DFT results

Task: estimate the r2SCAN + SOC result for n-type conduction in CuTmGe (space group #194) (remark: The undoped crystal's own electrons and holes change the coefficient by 10 μV/K or more up to 10²¹ per cm³ at 300 K, up to 10²¹ at 600 K and up to 10²¹ at 900 K, and the second set's often at heavier doping and lower temperature too. Those values hang on the overlap, and on giving electrons and holes the same relaxation time. r2SCAN can close a real gap. In the DFT code and without spin-orbit coupling, HSE06 gives these bands no gap).
Answer: highest power factor over relaxation time (300 K) 3.6 ×10¹⁰ W/(m K² s), highest power factor over relaxation time (600 K) 15 ×10¹⁰ W/(m K² s) and highest power factor over relaxation time (900 K) 29 ×10¹⁰ W/(m K² s)